DFT results

Gd2SnSe5 (Pbam)
functional: DFT (r2SCAN)
volumetric mass density: 7.02 g/cm3
decomposition energy ΔEd (compound minus competing phases): 20 meV/atom
energy of cohesion: 4.47 eV/atom

monoclinic Sr2Ir2In (C2/c)
functional: DFT (r2SCAN)
volumetric mass density: 9.01 g/cm3
decomposition energy ΔEd (compound minus competing phases): 10 meV/atom
energy of cohesion: 4.49 eV/atom
total DOS at the Fermi energy: 0.53 per eV per atom

trigonal Na2MgSc2Te5 (P3m1)
functional: r²SCAN+rVV10
volumetric mass density: 4.51 g/cm3
decomposition energy ΔEd (compound minus competing phases): 16 meV/atom
energy of cohesion: 3.82 eV/atom

a-HfO2–Nb2O5–La2O3–Y2O3 (71.8 mol% HfO2, 14.1 mol% Nb2O5, 10.3 mol% La2O3, 3.8 mol% Y2O3)
functional: r²SCAN+rVV10
remark: a learned potential made the glass
gravimetric density: 7.392 g/cm3
elastic modulus (E): 114.388 GPa
mean cationic coordination number ⟨CN⟩: 6.375
average bond length: 2.164 Å
ΔEf: -3.556 eV/atom